DFT results

Crystal & Symmetry & Theory & Site-averaged Co spin moment ms in atom-centred spheres [μB] \\
\hline
CsCoRu2O8 & R-3 & r2SCAN & 2.46 \\
La8Co2In & C2/m & r2SCAN & 0.45 \\